Simulation summary

r2SCAN gives NbRhCo2 [P4/mmm] a unit-cell edge length a of 3.716 Å and a c-axis lattice parameter of 3.669 Å.